DFT results

ZrTeS5 (Amm2) by PBEsol → unit cell volume 409.0 Å³, number of formula units Z 2
SnGe8Si3 (Pmm2) by LDA → volume of the conventional unit cell 264.2 Å³, number of atoms in the cell 12, volume per atom 22.02 Å³
InGaP2O8 (C2) by BEEF-vdW → conventional cell volume (24 atoms) 368.6 Å³
Sc6Ga2ON (Fm-3m) by r²SCAN → conventional cell volume 659.6 Å³, number of formula units Z 4
ZrNbVB6 (P6mm) by PBE → unit cell volume (9 atoms) 81.99 Å³, volume per atom 9.110 Å³
Pb<sub>3</sub>Zn<sub>3</sub>STe<sub>5</sub> (P3m1) by PBEsol+D3(BJ) → volume of the conventional unit cell (12 atoms) 404.6 Å³
KBeSb (P63/mmc) by r²SCAN → conventional cell volume (Z = 2) 166.8 Å³
LiTa<sub>2</sub>NbO<sub>8</sub> (Cmmm) by r²SCAN → unit-cell volume 600.5 Å³, number of formula units Z 4